Q: What does r²SCAN give for Ca2CuSi (space group P21/m)?
A: The incompressibility is 42 GPa.

Q: What does r²SCAN give for CoFe2B2 (space group P4/mbm)?
A: The incompressibility is 241 GPa.

Q: What does r²SCAN give for TaCr2B6 (space group P6/mmm)?
A: The incompressibility is 251 GPa.

Q: What does r²SCAN give for PbCa3F2 (space group Cmcm)?
A: The incompressibility is 43 GPa.

Q: What does r2SCAN+U give for MoVSrO6 (space group P1)?
A: The incompressibility is 96 GPa.

Task: estimate the r²SCAN result for Ba2CuScO4 (space group P4/mmm).
Answer: incompressibility 97 GPa

Q: What does r2SCAN+rVV10 give for ZnCd2As6 (space group F222)?
A: The incompressibility is 51 GPa.

Task: estimate the r²SCAN result for Ga2AuSc5 (space group I4/mcm).
Answer: incompressibility 83 GPa

Q: What does GGA-PBEsol give for Sr2Ca2SbBiO (space group I4mm)?
A: The incompressibility is 47 GPa.

Q: What does r²SCAN give for LaCuS2 (space group P21/c)?
A: The incompressibility is 71 GPa.

Q: What does r²SCAN give for Rh3HfSc2Si3 (space group Amm2)?
A: The incompressibility is 177 GPa.

Task: estimate the GGA-PBEsol result for CoLa2Ba (space group P-3m1).
Answer: incompressibility 22 GPa

Q: What does r²SCAN give for AlCo8Fe4Si3 (space group R-3m)?
A: The incompressibility is 226 GPa.

Q: What does r2SCAN+U give for MnRbO2 (space group P-1)?
A: The incompressibility is 52 GPa.

Task: estimate the r²SCAN result for Zr2Rh2In3 (space group C2/m).
Answer: incompressibility 110 GPa

Q: What does r2SCAN+U give for V2Si4O11 (space group P-1)?
A: The incompressibility is 93 GPa.

Q: What does r2SCAN+rVV10 give for C16H16N2O4 (space group P-1)?
A: The incompressibility is 15 GPa.

Task: estimate the r²SCAN result for In5MgCa (space group P4/mmm).
Answer: incompressibility 40 GPa

Q: What does GGA-PBEsol give for MgYInSiO6 (space group R3)?
A: The incompressibility is 167 GPa.

Q: What does DFT-LDA give for AuSr2Ge2 (space group C2/m)?
A: The incompressibility is 39 GPa.

Task: estimate the GGA-PBEsol result for Al4Ru5Mo (space group P4/mmm).
Answer: incompressibility 233 GPa

Task: estimate the r2SCAN+rVV10 result for SnKS4 (space group P21/c).
Answer: incompressibility 24 GPa

Task: estimate the r²SCAN result for Ni4SnAs3 (space group P-6m2).
Answer: incompressibility 142 GPa

Q: What does r²SCAN give for CaPtH6 (space group P63mc)?
A: The incompressibility is 34 GPa.